Computed values

As/Sb site exchange in SbO(AsO₄) (P2₁2₁2₁) (charge: 0) was studied in r²SCAN, where its formation energy of a close antisite pair equals 1.82 eV.
Within r²SCAN, BaMg₂RuGa (P4/mmm) is found to have a volume-specific absorption cross-section σ_abs/V of a small sphere in H₂O (400–700 nm) of 15 μm²/μm³ and a volume-specific absorption cross-section σ_abs/V of a small sphere in H₂O (700–1350 nm) of 12 μm²/μm³.